DFT results

crystal & space group & theory & result \\
\hline
Zr3TiN4 & R-3m, rhombohedral & DFT-r2SCAN & unit cell volume (hexagonal axes) 274.3 Å³; number of formula units Z 3 \\
PbLaO2Cl & Cmcm & DFT-r2SCAN & volume of the unit cell 404.2 Å³; number of formula units Z 4 \\
V2Ni9Zn & P4/mmm, tetragonal & DFT-r2SCAN & volume of the conventional unit cell (12 atoms) 130.6 Å³ \\
LaTaGe & P4/nmm, tetragonal & DFT-PBEsol & cell volume (6 atoms) 135.6 Å³ \\
CsF2 & I4/mmm & r²SCAN+SOC & cell volume (Z = 2) 126.6 Å³; volume per atom 21.11 Å³ \\
Fe3Co4Pd5 & Pmmm, orthorhombic & DFT-PBE & unit-cell volume 158.5 Å³; number of atoms in the cell 12; volume per atom 13.21 Å³ \\
ordered TeI0.75Cl0.25 & Pm, monoclinic & optB86b-vdW & cell volume (8 atoms) 283.3 Å³; volume per atom 35.41 Å³ \\
B2 MgLa & Pm-3m, cubic & DFT-PBE & volume of the unit cell 62.28 Å³; number of formula units Z 1 \\
WSi5C6 & P3m1, trigonal & HISS & cell volume V (Z = 1) 126.7 Å³ \\
WAuNi2 & I-4m2, tetragonal & DFT-r2SCAN & conventional cell volume 106.4 Å³; number of formula units Z 2 \\
Sc5Ag & P4/mmm, tetragonal & DFT-r2SCAN & volume of the unit cell 140.1 Å³; number of formula units Z 1 \\
W2MoO9 & Cmmm, orthorhombic & DFT-PBE & volume of the conventional unit cell (24 atoms) 364.1 Å³ \\